{"compound": "Fr3Cu2AgSb2", "space_group": "C2/m", "method": "r²SCAN", "remark": "doubtful: the cell and its end members may not have kept one structure", "energy of mixing from Fr3Ag3Sb2 and Fr3Cu3Sb2 in the R-3m structure [meV/atom]": -0.939}